Calculations on Li4Br3(ClO2)3 [Pm] with r2SCAN+rVV10 yield a net magnetic moment of 0.00 μB per atom. With HSE06, we obtain for fergusonite lutetium orthoniobate a net magnetic moment of 0.00 μB per atom. Calculations on ScRu₂ [#227] with PBE yield a net magnetic moment of 0.00 μB per atom. With r2SCAN, we obtain for MnBe₃ [#194] a net magnetic moment of 0.62 μB per atom.